nickel(II) selenate [Cmcm] was studied in HSE (remark: without scattering by spins), where its aa component of the lattice thermal conductivity tensor at 300 K (phonon Boltzmann equation, DFT-HSE06) equals 9.44 W/(m K), its phononic thermal conductivity κph parallel to the crystallographic b axis at 300 K from the BTE at the HSE06 level equals 8.00 W/(m K), its κL along c at 300 K (HSE06, phonon BTE) equals 6.54 W/(m K), its κL,avg (300 K, isotopically pure, BTE, HSE06) equals 8.11 W/(m K) and its highest principal lattice thermal conductivity at 300 K from the Peierls–Boltzmann equation with the HSE06 hybrid functional equals 9.44 W/(m K).